DFT results

crystal & space group & functional & unscreened intraband plasma energy [eV] & minimum principal-axis bare plasma energy ħω_p,min [eV] & lowest plasmon energy ħω_pl [eV] & solar energy absorption of an opaque layer [%] & T_lum (film thickness 10 nm) [%] & energy width ΔE of the hyperbolic window [eV] \\
\hline
La4AuBr5 & C2/m & r2SCAN+rVV10 & 1.70 & 0.69 & 10.07 & 71 & 74 & 0.17 \\